{"compound": "Y2Pt4AlSn3", "space_group": "P-4m2, No. 115", "method": "r2SCAN", "closest Pt–Sn contact distance [Å]": 2.56, "closest Pt–Al contact distance [Å]": 2.60, "closest Y–Sn contact distance [Å]": 3.34}
{"compound": "Y8PtGe3Te4", "space_group": "R-3m", "method": "r2SCAN+rVV10", "real part of the dielectric constant at a wavelength of 633 nm": 7.0, "imaginary part of the relative permittivity at 633 nm": 10}
{"compound": "CoNi9Cu2", "space_group": "P4/mmm, No. 123", "method": "r2SCAN", "ΔE_f [eV/atom]": 0.0}
{"compound": "ZrTa3Ni2", "space_group": "Fmm2", "method": "r2SCAN", "unscreened Drude plasma energy [eV]": 3.54, "minimum unscreened plasma energy over polarizations [eV]": 3.14, "lowest plasmon excitation energy [eV]": 19.13, "negative of the ratio of the real to the imaginary part of the permittivity at 633 nm": 0.23, "solar-weighted absorptance of an optically thick sample [%]": 36, "visible light transmittance of a 10 nm film [%]": 20}